Simulation summary

With r2SCAN, we obtain for cubic double perovskite Ba$_{2}$YBiO$_{6}$ (remark: has imaginary modes; without LO-TO splitting) a highest Γ-point phonon frequency of 719 cm-1.

With r2SCAN, we obtain for hexagonal DyAl$_{3}$ [#194] a 5d-projected electron count per Dy site in the occupied bands of 2.7, a centroid of the occupied Dy 5d PDOS (E$_{F}$ = 0) of -2.46 eV, a 3p-projected electron count per Al site in the occupied bands of 2.0 and a centroid of the occupied Al 3p PDOS (E$_{F}$ = 0) of -3.29 eV.

Calculations on trigonal ordered Sn$_{0.5}$Ge$_{0.5}$ [#156] (at 4.5 GPa) with HSE06 yield a lowest optical-branch frequency at the BZ center (negative for an imaginary mode) of 32.83 cm-1.

Calculations on orthorhombic LaCu$_{3}$Ga$_{2}$ [#65] with r2SCAN yield a real part of the dielectric function at 633 nm of -8.5 and an imaginary dielectric function ε$_{2}$(633 nm) of 21.